Formula; Symmetry; Functional; Remark; Result
Ag3SiP7; P2_1/m, #11; r2SCAN + SOC; The undoped crystal's own electrons and holes change the coefficient by 10 μV/K or more up to 10¹⁸ per cm³ at 600 K and up to 10¹⁹ at 900 K, and the second set's often at heavier doping and lower temperature too. Those values hang on the gap, and on giving electrons and holes the same relaxation time. r2SCAN usually makes a gap too narrow. HSE06 gives these bands a gap of 0.96 eV; "undoped Seebeck coefficient (third, 300 K) -165 μV/K; undoped Seebeck coefficient (third, 600 K) -100 μV/K; undoped Seebeck coefficient (third, 900 K) -77 μV/K"
BaCaZnP2; Cmc2_1, #36; HSE06 + SOC; -; "undoped Seebeck coefficient (a, 600 K) -715 μV/K; undoped Seebeck coefficient (a, 900 K) -487 μV/K; undoped Seebeck coefficient (b, 600 K) -421 μV/K; undoped Seebeck coefficient (b, 900 K) -205 μV/K; undoped Seebeck coefficient (c, 600 K) 521 μV/K; undoped Seebeck coefficient (c, 900 K) 369 μV/K"
emplectite (BiCuS2); -; r2SCAN + SOC; The undoped crystal's own electrons and holes change the coefficient by 10 μV/K or more up to 10¹⁹ per cm³ at 600 K and up to 10²⁰ at 900 K, and the second set's often at heavier doping and lower temperature too. Those values, of which some even have their sign reversed, hang on the gap, and on giving electrons and holes the same relaxation time. r2SCAN usually makes a gap too narrow; "undoped Seebeck coefficient (300 K) -579 μV/K; undoped Seebeck coefficient (600 K) -288 μV/K; undoped Seebeck coefficient (900 K) -179 μV/K"
Ge3TeSe2; P2_1/m, #11; HSE06 + SOC; -; "undoped Seebeck coefficient (best conducting, 300 K) -486 μV/K; undoped Seebeck coefficient (best conducting, 600 K) -230 μV/K; undoped Seebeck coefficient (best conducting, 900 K) -135 μV/K; undoped Seebeck coefficient (second, 300 K) -170 μV/K; undoped Seebeck coefficient (second, 600 K) -100 μV/K"
ordered GeTe0.5S0.5; P2_1/m, #11; r2SCAN + SOC; The undoped crystal's own electrons and holes change the coefficient by 10 μV/K or more up to 10¹⁸ per cm³ at 600 K and up to 10¹⁹ at 900 K, and the second set's often at heavier doping and lower temperature too. Those values hang on the gap, and on giving electrons and holes the same relaxation time. r2SCAN usually makes a gap too narrow. HSE06 gives these bands a gap of 0.83 eV; undoped Seebeck coefficient (third, 300 K) 432 μV/K
BaAgScS3; P21/m; HSE06 + SOC; -; "undoped Seebeck coefficient (best conducting, 900 K) -111 μV/K; undoped Seebeck coefficient (second, 900 K) -824 μV/K; undoped Seebeck coefficient (third, 900 K) -47 μV/K"
BiSb3Te6; Cm; r2SCAN + SOC; The undoped crystal's own electrons and holes change the coefficient by 10 μV/K or more up to 10¹⁸ per cm³ at 300 K, up to 10¹⁹ at 600 K and up to 10²⁰ at 900 K, and the second set's often at heavier doping and lower temperature too. Those values hang on the gap, and on giving electrons and holes the same relaxation time. r2SCAN usually makes a gap too narrow. HSE06 gives these bands a gap of 0.12 eV; "undoped Seebeck coefficient (best conducting, 300 K) 11 μV/K; undoped Seebeck coefficient (best conducting, 600 K) 15 μV/K; undoped Seebeck coefficient (best conducting, 900 K) 9 μV/K; undoped Seebeck coefficient (second, 300 K) 39 μV/K; undoped Seebeck coefficient (second, 600 K) 25 μV/K; undoped Seebeck coefficient (second, 900 K) 11 μV/K"
Al5Sb3Te3; Pmm2, #25; r2SCAN + SOC; The undoped crystal's own electrons and holes change the coefficient by 10 μV/K or more up to 10¹⁸ per cm³ at 900 K, and the second set's often at heavier doping and lower temperature too. Those values hang on the gap, and on giving electrons and holes the same relaxation time. r2SCAN usually makes a gap too narrow. HSE06 gives these bands a gap of 1.43 eV; "undoped Seebeck coefficient (a, 900 K) -49 μV/K; undoped Seebeck coefficient (b, 600 K) -1175 μV/K; undoped Seebeck coefficient (b, 900 K) -872 μV/K; undoped Seebeck coefficient (c, 600 K) -704 μV/K; undoped Seebeck coefficient (c, 900 K) -582 μV/K"
SrSnSeS; Pmm2; HSE06 + SOC; -; "undoped Seebeck coefficient (c, 300 K) -151 μV/K; undoped Seebeck coefficient (c, 600 K) -121 μV/K; undoped Seebeck coefficient (c, 900 K) -118 μV/K"
Cu2ZnGeTe3S; Cm, #8; r2SCAN + SOC; The undoped crystal's own electrons and holes change the coefficient by 10 μV/K or more up to 10¹⁹ per cm³ at 300 K, up to 10²⁰ at 600 K and up to 10²⁰ at 900 K, and the second set's often at heavier doping and lower temperature too. Those values, of which some even have their sign reversed, hang on the overlap, and on giving electrons and holes the same relaxation time. r2SCAN can close a real gap. HSE06 gives these bands a gap of 0.41 eV; "undoped Seebeck coefficient (best conducting, 300 K) 38 μV/K; undoped Seebeck coefficient (best conducting, 600 K) 26 μV/K; undoped Seebeck coefficient (best conducting, 900 K) 20 μV/K; undoped Seebeck coefficient (second, 300 K) 2 μV/K; undoped Seebeck coefficient (second, 600 K) 6 μV/K; undoped Seebeck coefficient (second, 900 K) -86 μV/K"
AgSn2TeS3; R-3m, #166; HSE06 + SOC; -; "undoped Seebeck coefficient (a, 300 K) -754 μV/K; undoped Seebeck coefficient (a, 600 K) -412 μV/K; undoped Seebeck coefficient (a, 900 K) -305 μV/K; undoped Seebeck coefficient (c, 300 K) 339 μV/K; undoped Seebeck coefficient (c, 600 K) 213 μV/K; undoped Seebeck coefficient (c, 900 K) 137 μV/K"
LaInTe2; Amm2, #38; r2SCAN + SOC; The undoped crystal's own electrons and holes change the coefficient by 10 μV/K or more up to 10¹⁹ per cm³ at 600 K and up to 10²⁰ at 900 K, and the second set's often at heavier doping and lower temperature too. Those values, of which some even have their sign reversed, hang on the gap, and on giving electrons and holes the same relaxation time. r2SCAN usually makes a gap too narrow. HSE06 gives these bands a gap of 0.41 eV; "undoped Seebeck coefficient (c, 300 K) -26 μV/K; undoped Seebeck coefficient (c, 600 K) 1 μV/K; undoped Seebeck coefficient (c, 900 K) 10 μV/K"
CaAg2GeSe4; I222, #23; HSE06 + SOC; -; "undoped Seebeck coefficient (a, 300 K) -324 μV/K; undoped Seebeck coefficient (a, 600 K) -133 μV/K; undoped Seebeck coefficient (a, 900 K) -72 μV/K; undoped Seebeck coefficient (b, 300 K) -565 μV/K; undoped Seebeck coefficient (b, 600 K) -356 μV/K; undoped Seebeck coefficient (b, 900 K) -273 μV/K"
Ba2Ca2BiAsO; I4mm, #107; HSE06 + SOC; -; "undoped Seebeck coefficient (a, 600 K) 4 μV/K; undoped Seebeck coefficient (a, 900 K) 2 μV/K; undoped Seebeck coefficient (c, 300 K) -484 μV/K; undoped Seebeck coefficient (c, 600 K) -370 μV/K; undoped Seebeck coefficient (c, 900 K) -294 μV/K"
CsNdTe2; R-3m, #166; HSE06; -; "undoped Seebeck coefficient (a, 900 K) -91 μV/K; undoped Seebeck coefficient (c, 900 K) -881 μV/K"
Ga4BiAs3; Amm2, #38; r2SCAN + SOC; The undoped crystal's own electrons and holes change the coefficient by 10 μV/K or more up to 10¹⁹ per cm³ at 300 K, up to 10²⁰ at 600 K and up to 10²⁰ at 900 K, and the second set's often at heavier doping and lower temperature too. Those values, of which some even have their sign reversed, hang on the overlap, and on giving electrons and holes the same relaxation time. r2SCAN can close a real gap. HSE06 gives these bands a gap of 0.04 eV; "undoped Seebeck coefficient (a, 300 K) 16 μV/K; undoped Seebeck coefficient (a, 600 K) 20 μV/K; undoped Seebeck coefficient (a, 900 K) 5 μV/K; undoped Seebeck coefficient (b, 300 K) -14 μV/K; undoped Seebeck coefficient (b, 600 K) -76 μV/K; undoped Seebeck coefficient (b, 900 K) -116 μV/K"
copper(I) orthovanadate; I-42m, #121; r2SCAN + SOC; The undoped crystal's own electrons and holes change the coefficient by 10 μV/K or more up to 10²⁰ per cm³ at 600 K and up to 10²⁰ at 900 K, and the second set's often at heavier doping and lower temperature too. Those values, of which some even have their sign reversed, hang on the gap, and on giving electrons and holes the same relaxation time. r2SCAN usually makes a gap too narrow. HSE06 gives these bands a gap of 1.79 eV; "undoped Seebeck coefficient (a, 300 K) -432 μV/K; undoped Seebeck coefficient (a, 600 K) -272 μV/K; undoped Seebeck coefficient (a, 900 K) -218 μV/K; undoped Seebeck coefficient (c, 300 K) -389 μV/K; undoped Seebeck coefficient (c, 600 K) -247 μV/K; undoped Seebeck coefficient (c, 900 K) -196 μV/K"
W3MoTe8; P-6m2; r2SCAN + SOC; The undoped crystal's own electrons and holes change the coefficient by 10 μV/K or more up to 10¹⁸ per cm³ at 600 K and up to 10¹⁹ at 900 K, and the second set's often at heavier doping and lower temperature too. Those values hang on the gap, and on giving electrons and holes the same relaxation time. r2SCAN usually makes a gap too narrow; undoped Seebeck coefficient (a, 600 K) 52 μV/K
La6Ge3S14; P3; HSE06 + SOC; -; "undoped Seebeck coefficient (a, 900 K) -670 μV/K; undoped Seebeck coefficient (c, 900 K) -603 μV/K"
ordered Hg0.5Zn0.5Se; P-4m2, #115; r2SCAN + SOC; The undoped crystal's own electrons and holes change the coefficient by 10 μV/K or more up to 10¹⁸ per cm³ at 600 K and up to 10¹⁹ at 900 K, and the second set's often at heavier doping and lower temperature too. Those values, of which some even have their sign reversed, hang on the gap, and on giving electrons and holes the same relaxation time. r2SCAN usually makes a gap too narrow. HSE06 gives these bands a gap of 0.79 eV; "undoped Seebeck coefficient (300 K) -442 μV/K; undoped Seebeck coefficient (600 K) -228 μV/K; undoped Seebeck coefficient (900 K) -156 μV/K"
Zn2SnSiAs4; I-4; HSE06 + SOC; -; undoped Seebeck coefficient (900 K) -382 μV/K
RbC8; Fddd; r2SCAN + SOC; The undoped crystal's own electrons and holes change the coefficient by 10 μV/K or more up to 10²¹ per cm³ at 300 K, up to 10²¹ at 600 K and up to 10²¹ at 900 K, and the second set's often at heavier doping and lower temperature too. Those values, of which some even have their sign reversed, hang on the overlap, and on giving electrons and holes the same relaxation time. r2SCAN can close a real gap. HSE06 gives these bands no gap; "undoped Seebeck coefficient (600 K) -14 μV/K; undoped Seebeck coefficient (900 K) -20 μV/K"
sodium tetratungstate; C2/m, #12; r2SCAN + SOC; -; "undoped Seebeck coefficient (best conducting, 900 K) -568 μV/K; undoped Seebeck coefficient (second, 900 K) -924 μV/K"
molybdenum(IV) telluride; P-6m2, #187; HSE06 + SOC; -; "undoped Seebeck coefficient (a, 600 K) -101 μV/K; undoped Seebeck coefficient (a, 900 K) -89 μV/K; undoped Seebeck coefficient (c, 600 K) -952 μV/K; undoped Seebeck coefficient (c, 900 K) -748 μV/K"